DFT results

[MS-B86bl] Pb5C4Ge (I-4m2, tetragonal): cell volume (20 atoms) = 429.8 Å³
[DFT (PBEsol)] ZrPtNi3Pd (R3m, rhombohedral): cell volume (hexagonal axes) = 240.5 Å³, number of formula units Z = 3, volume per atom = 13.36 Å³
[r2SCAN meta-GGA] Ga5AlN4As2 (P3m1, trigonal): cell volume = 177.6 Å³, number of formula units Z = 1
[revTPSS] TiMoZn4 (F-43m, cubic): cell volume = 323.2 Å³, number of atoms in the cell = 24
[r2SCAN+rVV10] YMgAsS (P3m1, trigonal): cell volume = 97.08 Å³, number of formula units Z = 1
[HSE06 hybrid DFT] Y2ZrScSn4 (Cm): cell volume = 403.3 Å³, number of formula units Z = 2
[DFT (PBE)] NaMg2MnTe4 (Pmn21): cell volume (16 atoms) = 563.8 Å³, volume per atom = 35.24 Å³
[vdW-DF3-opt2] PbCdBr2I2 (C2/m, monoclinic): cell volume = 427.8 Å³, number of formula units Z = 2